At the r2SCAN level, Ti6PtIn [Pm-3] shows a unit cell volume (8 atoms) of 134.3 Å³ and a volume per atom of 16.79 Å³.
According to LDA, SnPb$_2$SSe$_2$ [P-3m1] has a unit cell volume (Z = 1) of 160.1 Å³.
At the PBEsol+D3 level, CsK$_4$CuO$_2$Se [P4/mmm] shows a unit cell volume (Z = 1) of 252.8 Å³.
At the PET-OMat-S (machine-learned potential) level, In4Ga2P3As3 [P3m1] shows a unit cell volume (12 atoms) of 313.2 Å³.
According to HSE06, Ta$_2$W$_2$Nb [I4mm] has a unit cell volume of 170.0 Å³, a number of atoms in the cell of 10 and a volume per atom of 17.00 Å³.
According to r2SCAN, NiAl$_3$Ge$_3$ [P-3m1] has a unit cell volume of 266.8 Å³, a number of formula units Z of 2 and a volume per atom of 19.06 Å³.
At the PBEsol+D3(BJ) level, ZnAl$_2$SeTe$_3$ [P1] shows a unit cell volume (Z = 1) of 188.6 Å³.
According to r2SCAN, titanium diboride [I4$_1$/amd] has a unit cell volume of 101.4 Å³ and a number of formula units Z of 4.
According to r2SCAN, KBaBi2O6 [I-42m] has a unit cell volume (Z = 2) of 311.0 Å³.
According to r2SCAN, Sc$_2$Pd$_2$Pb [P4/mbm] has a unit cell volume (Z = 2) of 194.7 Å³.
According to r2SCAN, Li$_2$Cd$_2$In$_2$Te$_5$Se [P1] has a unit cell volume of 392.1 Å³ and a number of atoms in the cell of 12.
According to r2SCAN, Mn$_8$Si$_2$B$_3$ [Pmmn] has a unit cell volume of 281.6 Å³ and a number of atoms in the cell of 26.